{"compound": "YF3", "space_group": "P63/m, hexagonal", "system": "O_F", "method": "r2SCAN with HSE06 band edges", "zero-phonon line for electron capture in charge state 0 [eV]": 6.25, "E_rel (e⁻ capture at q = 0) [eV]": 1.91, "mean phonon energy Eph for capture of an electron by the 0 charge state [meV]": 43, "lower limit of the Huang-Rhys parameter for electron capture at q = 0": 44.9, "classical energy barrier to non-radiative electron capture by the defect in charge state 0 [eV]": 2.47, "PL peak position for radiative electron capture by the 0 charge state [eV]": 4.34}
{"compound": "ScNiZn", "space_group": "Pnma, orthorhombic", "system": "(112) slab, spin polarization neglected", "method": "r2SCAN", "surface energy per unit area [J/m^2]": 1.55}